DFT results

Formula & Symmetry & Case & Method & Remark & Result \\
\hline
monoclinic RbLaW$_{2}$O$_{8}$ & C2/m & Zr incorporated on the La sublattice & r²SCAN with HSE06 band edges & further charges may be stable & transition level above valence band (+1/0) 4.34 eV; transition level above valence band (0/-1) 4.45 eV \\
tetragonal Sc$_{3}$Bi & I4/mmm & - & DFT (r2SCAN) & - & interband ε2 (0.5 eV) 44; interband ε2 (0.75 eV) 39; interband ε2 (1 eV) 26; interband ε2 (1.25 eV) 19; interband ε2 (1.5 eV) 17; interband ε2 (2 eV) 17 \\
beta-Ca$_{3}$Al$_{2}$N$_{4}$ & - & hole transport & HSE06 with spin–orbit coupling & - & Seebeck coefficient at 600 K (doping 1e+18 per cm³) 665 μV/K; Seebeck coefficient at 600 K (doping 1e+19 per cm³) 467 μV/K; Seebeck coefficient at 600 K (doping 1e+20 per cm³) 274 μV/K; Seebeck coefficient at 600 K (doping 1e+21 per cm³) 112 μV/K \\
AlAuB4 & P6/mmm & at 9 GPa & DFT (LDA) & - & calculated band gap 0.00 eV \\
monoclinic Rb$_{3}$TlNp$_{2}$Te$_{6}$ & C2/m & - & r²SCAN+rVV10 & - & sizes of spin moments (with spin-orbit coupling, Np) 3.11 μB; sizes of spin moments (with spin-orbit coupling, Te) 0.09 μB; net spin moment (with spin-orbit coupling) 5.81 μB per formula unit \\
monoclinic W(PO$_{4}$)F & C2/c & - & r²SCAN+U & - & isochoric specific heat at 298 K 0.395 J/(g K) \\
cubic LaAgZnIn & F$\bar{4}$3m & - & DFT-PBEsol & - & elastic constant C44 29.25 GPa; Poisson's ratio (Hill average) 0.332; longitudinal speed of sound in a polycrystal 3.658 km/s; transverse speed of sound in a polycrystal 1.834 km/s; elastic Debye temperature 219.2 K \\
monoclinic Ca$_{2}$Pd$_{6}$Ge & C2/m & - & DFT (r2SCAN) & - & states at the Fermi level per eV per atom of its element (Ca 3d) 0.13; states at the Fermi level per eV per atom of its element (Pd 4d) 0.14; states at the Fermi level per eV per atom of its element (Ge 4s) 0.026; states at the Fermi level per eV per atom of its element (Ge 4p) 0.32 \\